Q: What does DFT (r2SCAN) give for AuScSnS₃ [Pnma]?
A: The electron effective mass is 0.46 m₀.